First-principles data

Q: What does r2SCAN give for Tm₅Co₂Au (No. 140)?
A: The unit cell volume is 703.4 Å³ and the number of atoms in the cell is 32.

Task: estimate the r2SCAN result for Ca₂Pt₃O₈ (No. 166).
Answer: unit cell volume (hexagonal axes, 39 atoms) 515.6 Å³ and volume per atom 13.22 Å³

Q: What does r²SCAN+rVV10 give for Cd₂MnTe₃ (No. 156)?
A: The unit cell volume is 200.6 Å³ and the number of formula units Z is 1.

Q: What does SevenNet-l3i5 (machine-learned potential) give for SnTe₂ (No. 227)?
A: The unit cell volume is 1702 Å³, the number of atoms in the cell is 48 and the volume per atom is 35.46 Å³.

Task: estimate the r²SCAN+U result for BaV₂F₆ (No. 194).
Answer: unit cell volume (Z = 2) 281.0 Å³ and volume per atom 15.61 Å³

Q: What does PET-OMat-S (machine-learned potential) give for Ni₃Cu₃Al₂ (No. 115)?
A: The unit cell volume (8 atoms) is 93.95 Å³.

Q: What does BEEF-vdW give for Mg₂RhAl₃ (No. 166)?
A: The unit cell volume (hexagonal axes) is 306.0 Å³, the number of atoms in the cell is 18 and the volume per atom is 17.00 Å³.

Q: What does MACE-MPA-0 (machine-learned potential) give for BaCaCo2Si2 (P4mm) (remark: doubtful: it relaxed to a cell whose proportions differ from the given one's by over 8%)?
A: The unit cell volume is 132.1 Å³, the number of atoms in the cell is 6 and the volume per atom is 22.02 Å³.